crystal; symmetry; theory; result
GaAlBN3; P3m1; DFT-PBE; "cell volume 56.81 Å³; number of atoms in the cell 6"
rhombohedral AlCu2RhSc4; R-3m; DFT (r2SCAN); "unit cell volume (hexagonal axes) 420.7 Å³; number of atoms in the cell 24; volume per atom 17.53 Å³"
BaSrMgP2; Cm; PET-MAD-S 1.6+D3(BJ) (machine-learned potential); "cell volume 566.6 Å³; number of atoms in the cell 20"
tetragonal Ru2YbP2; I4/mmm; BEEF-vdW; unit cell volume (Z = 2) 158.0 Å³
zinc-blende BeTe; -; revPBE; "cell volume (8 atoms) 185.8 Å³; volume per atom 23.23 Å³"
cubic HfMgSr3Si3O12; Ia-3; DFT (r2SCAN); "unit cell volume 1966 Å³; number of formula units Z 8; volume per atom 12.29 Å³"
tetragonal FeCuSrB2; I-4m2; DFT-PBEsol; "volume of the conventional unit cell 136.8 Å³; number of formula units Z 2"
orthorhombic In5Al3O12; Imm2; DFT-PBEsol; "unit cell volume 467.7 Å³; number of formula units Z 2"